Computed values

According to WC, rocksalt yttrium monosulfide has a unit-cell volume (Z = 4) of 163.7 Å³ and a volume per atom of 20.47 Å³.
According to r²SCAN, tetragonal SrZn2AsP (I4mm) has a unit-cell volume of 208.6 Å³, a number of atoms in the cell of 10 and a volume per atom of 20.86 Å³.
According to MACE-MPA-0 (machine-learned potential), TaMnNi6 (P4/mmm) has a unit-cell volume (8 atoms) of 95.80 Å³.
According to r²SCAN, monoclinic LiCuSc2Se4 (P2_1/m) has a unit-cell volume (Z = 2) of 337.9 Å³ and a volume per atom of 21.12 Å³.